DFT results

Li4BiRhO6 (C2) was studied in r2SCAN meta-GGA, where its electron effective mass m* equals 1.10 m_e.

ordered WSe$_{0.75}$S$_{0.75}$Te$_{0.5}$ (P1) was studied in r2SCAN+rVV10, where its electron effective mass m* equals 0.52 m_e.

Within r2SCAN+rVV10, BiCl$_6$Tl$_3$ (P4$_2$/m) is found to have an electron effective mass m* of 0.55 m_e.

Within r2SCAN meta-GGA, ordered Mg$_{0.5}$Cd$_{0.5}$SiSb$_{0.5}$As$_{1.5}$ (P1) is found to have an electron effective mass m* of 0.16 m_e.

BeCd$_2$Mg$_3$Se$_6$ (P3m1) was studied in GLLB-SC, where its electron effective mass m* equals 0.21 m_e.

Within r2SCAN meta-GGA, Ca2AgO3 (C2/m) is found to have an electron effective mass m* of 0.42 m_e.

Within r2SCAN meta-GGA, Ge$_2$O$_3$ (R-3) is found to have an electron effective mass m* of 1.19 m_e.

Within r2SCAN meta-GGA, ordered Ba$_{0.5}$Sr$_{0.25}$Ca$_{0.25}$Se$_{0.75}$S$_{0.25}$ (P1) is found to have an electron effective mass m* of 0.42 m_e.

Within r2SCAN meta-GGA, Ba2Nb2O7 (C2/m) is found to have an electron effective mass m* of 0.58 m_e.

Cs$_3$H$_5$Pd (P4/mbm) was studied in r2SCAN meta-GGA, where its electron effective mass m* equals 0.91 m_e.

Within DFT (PBEsol), Cs2KIrH6 (Fm-3m) is found to have an electron effective mass m* of 0.84 m_e.

Within DFT (PBEsol), Ca$_3$O$_6$Se (R-3) is found to have an electron effective mass m* of 0.68 m_e.

Within r2SCAN meta-GGA, Ba6Mg7H26 (Immm) is found to have an electron effective mass m* of 0.97 m_e.

Within r2SCAN+rVV10, Br$_2$O$_2$SmY (P4mm) is found to have an electron effective mass m* of 0.67 m_e.

Within DFT (PBEsol), wurtzite CuH ((0001) in-plane biaxial strain of -1.2%) is found to have an electron effective mass m* of 0.46 m_e.

F$_6$SnTl$_2$ (P-3m1) was studied in r2SCAN meta-GGA, where its electron effective mass m* equals 0.62 m_e.

Within r2SCAN meta-GGA, AcLaMgO$_4$ (Cmcm) is found to have an electron effective mass m* of 0.55 m_e.